wurtzite-derived Zn2PN3 by HSEsol, of the electrons alone, at long wavelengths -> double refraction 0.013, refractive index (RI) 2.183
Cu(110) deposited on Na2PtO2(001) by r2SCAN+rVV10 (remark: this method failed a lab check: work of separation) -> work per unit area to separate the interface into two free surfaces 1.10 J m-2